First-principles data

| crystal | symmetry | functional | result |
|---|---|---|---|
| rock-salt BaSe | - | GGA-PBE | volume of the conventional unit cell 296.5 Å³; number of atoms in the cell 8 |
| GeTi2 | Pnma, #62 | r²SCAN | cell volume 197.5 Å³; number of formula units Z 4 |
| NaNb3O8 | Ibam, #72 | r²SCAN | unit cell volume (Z = 4) 535.2 Å³; volume per atom 11.15 Å³ |
| Co9MoTaTi | P4mm, #99 | GGA-PBEsol | unit cell volume (Z = 1) 134.2 Å³ |